First-principles data

compound	symmetry	system	method	result	lab value
tetragonal ScZrRuIn	P4mm	-	PBEsol+DMFT	electronic heat capacity coefficient γ 0.996 mJ/(mol K²)	-
tetragonal Sc2RhIn	P4/mmm	-	r2SCAN	energy above hull 30 meV/atom; cohesive energy 4.76 eV/atom; states at Fermi level 0.62 per eV per atom; unenhanced Sommerfeld coefficient 5.84 mJ/(mol K²); density 6.52 g/cm³	-
tetragonal Hf2ZnIn	I4/mmm	-	r2SCAN	energy above hull 62 meV/atom; cohesive energy 4.35 eV/atom; states at Fermi level 0.69 per eV per atom; unenhanced Sommerfeld coefficient 6.52 mJ/(mol K²); density 11.39 g/cm³; formation energy with spin-orbit coupling -0.204 eV/atom	-
tetragonal VPt8	I4/mmm	-	r2SCAN	vibrational entropy (50 K) 43.2 J/(mol K); vibrational entropy (100 K) 133.2 J/(mol K); vibrational entropy (200 K) 265.5 J/(mol K); vibrational entropy (298 K) 351.0 J/(mol K); vibrational entropy (600 K) 504.9 J/(mol K); vibrational entropy (1000 K) 619.2 J/(mol K)	-
tetragonal vanadium mononitride (VN)	I41md	-	r2SCAN	vibrational entropy (50 K) 0.2 J/(mol K); vibrational entropy (100 K) 1.6 J/(mol K); vibrational entropy (200 K) 10.4 J/(mol K); vibrational entropy (298 K) 21.2 J/(mol K); vibrational entropy (600 K) 48.8 J/(mol K); vibrational entropy (1000 K) 72.4 J/(mol K)	VN (Fm-3m): standard entropy = 8.9 cal/(mol K) (298 K, nonstoichiometric compound)
tetragonal WMo2Cr	P4/mmm	-	r2SCAN	entropy at 298.15 K 114.36 J/(mol K)	-
orthorhombic Co2CdSi	Cmmm	-	PBEsol+DMFT	electronic heat capacity coefficient γ 8.932 mJ/(mol K²)	-
trigonal BiFeIrO6	P-31c	-	r2SCAN	energy above hull 141 meV/atom; cohesive energy 4.49 eV/atom; states at Fermi level 0.25 per eV per atom; unenhanced Sommerfeld coefficient 5.22 mJ/(mol K²); density 8.83 g/cm³; formation energy with spin-orbit coupling -0.986 eV/atom	-
orthorhombic MnNiSeS	Pmm2	+2% uniaxial strain parallel to [010]	PBEsol+DMFT	electronic heat capacity coefficient γ 13.504 mJ/(mol K²)	-
Rh4CoAl5	P4/mmm	(110) surface, 8.3 Å film	PBEsol+DMFT	electronic heat capacity coefficient γ 16.52 mJ/(mol K²)	-
WCoPt2	I4/mmm	-	PBEsol+DMFT	electronic heat capacity coefficient γ 15.636 mJ/(mol K²)	-
Cu6Sn5 with Ni substituted for 2 of the 12 Cu atoms	-	-	r2SCAN	volume change on forming from the elements -7.30 %; heat of formation -0.0975 eV/atom; energy above competing phases -0.0103 eV/atom	-
orthorhombic HoNi5Ge3	Pnma	-	r2SCAN	energy above hull 0.0 meV/atom; states at Fermi level 0.45 per eV per atom; unenhanced Sommerfeld coefficient 9.54 mJ/(mol K²); density 9.19 g/cm³	-
cubic Ca6HfO8	Fm-3m	-	r²SCAN, quasi-harmonic to first order, at constant pressure, with the electrons' part, if any	heat capacity at constant pressure at 300 K by r2SCAN 314 J/(mol K)	-
tetragonal La2Rh4CoNiB2	I4/mmm	-	PBEsol+DMFT	electronic heat capacity coefficient γ 20.32 mJ/(mol K²)	-
cubic Cu4AuSn	F-43m	-	r2SCAN	energy above hull 76 meV/atom; cohesive energy 3.68 eV/atom; states at Fermi level 0.37 per eV per atom; unenhanced Sommerfeld coefficient 5.22 mJ/(mol K²); density 11.14 g/cm³; formation energy with spin-orbit coupling 0.033 eV/atom	-